First-principles data

Calculations on Ru3Hf3GeSi2 [#189] with HSE06 yield a calculated band gap of 0.00 eV.